compound  symmetry  theory  result
GeBi2Te4  R-3m  r²SCAN+rVV10  volume of the unit cell (hexagonal axes, Z = 3) 684.5 Å³; volume per atom 32.59 Å³
C5H5CuN3O5  Pnma  r²SCAN+rVV10  volume of the unit cell 750.9 Å³; number of formula units Z 4; volume per atom 9.880 Å³
Nb3CsS6  P-62m  r2SCAN meta-GGA  volume of the unit cell (Z = 1) 262.6 Å³; volume per atom 26.26 Å³
cubic perovskite NbBaO3  Pm-3m  DFT-LDA  volume of the unit cell 66.53 Å³; number of formula units Z 1
Cd8Mg8OSe8S7  Cm  HSEsol  volume of the unit cell (Z = 2) 1551 Å³
C15 PuNi2  Fd-3m  optPBE-vdW  volume of the unit cell (24 atoms) 365.6 Å³
PtRaCl6  R-3m  r2SCAN meta-GGA  volume of the unit cell (hexagonal axes, Z = 3) 641.7 Å³
BiAgO2  P4mm  PBE+D3(BJ)  volume of the unit cell (4 atoms) 60.75 Å³
wolframite-type scandium tantalate  P2/c  SOGGA  volume of the unit cell (12 atoms) 138.5 Å³
GaMnBiO5  Pbam  r²SCAN+U  volume of the unit cell 369.0 Å³; number of atoms in the cell 32
ordered PbS0.6Te0.4  I4/mmm  DFT-LDA  volume of the unit cell (20 atoms) 563.6 Å³; volume per atom 28.18 Å³
FeGe2  I4/mcm  r2SCAN meta-GGA  volume of the unit cell 171.8 Å³; number of formula units Z 4
AuK3S2  R-3c  PET-OMAD-S (machine-learned potential)  volume of the unit cell (hexagonal axes, 36 atoms) 1110 Å³; volume per atom 30.83 Å³
magnesium hexafluorosilicate  R-3  SevenNet-0 (machine-learned potential)  volume of the unit cell (hexagonal axes) 286.4 Å³; number of formula units Z 3
Tl3PS4  Pnma  r²SCAN0  volume of the unit cell 892.5 Å³; number of formula units Z 4
Ga2Pt4Sr  P4_2/mnm  r2SCAN meta-GGA  volume of the unit cell 247.8 Å³; number of atoms in the cell 14
Pb4C3Ge  P-43m  DFT-LDA  volume of the unit cell 158.3 Å³; number of formula units Z 1
aluminum tantalate  P2_1/c  MACE-MPA-0 (machine-learned potential)  volume of the unit cell 250.8 Å³; number of formula units Z 4; volume per atom 10.45 Å³
Hg2GeTe4  I-42m  r²SCAN+rVV10  volume of the unit cell (Z = 2) 476.1 Å³
TiSiO4  P-421m  SevenNet-0 (machine-learned potential)  volume of the unit cell 111.8 Å³; number of formula units Z 2
NbWMo2S8  P-6m2  r²SCAN+rVV10+SOC  volume of the unit cell 221.1 Å³; number of formula units Z 1; volume per atom 18.43 Å³
NbCoGe  Pnma  DFT (PBEsol)  volume of the unit cell 165.2 Å³; number of formula units Z 4
TaMo15  Pm-3m  EAM (force field)  volume of the unit cell (16 atoms) 251.8 Å³; volume per atom 15.74 Å³
Sn4Te3Se  Pm-3m  mBEEF  volume of the unit cell 245.6 Å³; number of formula units Z 1